First-principles data

1. Fe2Co2PtNi (P4/mmm): HSEsol unit cell volume (6 atoms) 72.29 Å³
2. 3C-SiC (F-43m): PBE volume of the unit cell (8 atoms) 84.40 Å³
3. AlIrBe<sub>4</sub> (F-43m): LDA unit cell volume 219.9 Å³, number of atoms in the cell 24
4. ZnMgSi<sub>2</sub>P<sub>4</sub> (I-4): PBEsol volume of the conventional unit cell 315.7 Å³, number of formula units Z 2, volume per atom 19.73 Å³